Simulation summary

crystal & symmetry & theory & remark & result \\
\hline
Sr2IrZn & Amm2, #38 & r2SCAN meta-GGA & - & field gradient Vzz (Zn) -8.25 ×10²¹ V/m²; field gradient's asymmetry (Zn) 0.36; quadrupole coupling size (Zn) 24.3 MHz; highest NQR line (Zn) 7.13 MHz \\
BaAuZn2Ga & I4mm, #107 & r2SCAN meta-GGA & metallic, and in good metals electrons carry most of the heat & bulk over shear modulus 3.89; longitudinal sound speed 3.17 km/s; transverse sound speed 1.39 km/s; mean sound speed 1.56 km/s; Debye temperature 166 K; minimum lattice thermal conductivity 0.42 W/(m K) \\